Compound  Space group  Theory  Remark  Net magnetic moment [μB/formula unit]
monoclinic GdNi8Si3  C2/c  PBE+U  another spin order may be lower  7.12
trigonal Cl3Cs4SbZn  P3m1  r2SCAN+rVV10  -  0.00
rhombohedral Ba2HN  R-3m  r2SCANh  -  0.00
tetragonal CuHoNiSi2  P4/nmm  r²SCAN  4f moments left out  0.00
MgHg2CdTe4  I-42m  r2SCAN+rVV10  -  0.00
tetragonal AuRhTh  P4/nmm  r²SCAN  -  0.00
triclinic BBa2Se5Y  P-1  r2SCAN+rVV10  -  0.00
cubic Co4MnSc  F-43m  HSE06  -  10.49
monoclinic AlGd2LuS6  P2_1/c  r²SCAN  -  0.00
Gd6C3Cl5  C2/m  r²SCAN  -  0.00
Nb2RuH2  I4/mmm  PBE  -  0.00
tetragonal IrOsTi3  P4mm  r²SCAN  -  0.00
rhombohedral C4NZr5  R-3m  r²SCAN  -  0.00
monoclinic Cl4FPa  Cc  r2SCAN+rVV10  -  0.00
tetragonal BaO5PtSm2  P4/mbm  r²SCAN  4f moments left out  0.00
trigonal Ag4Cu5Ru  P3m1  LDA  -  0.00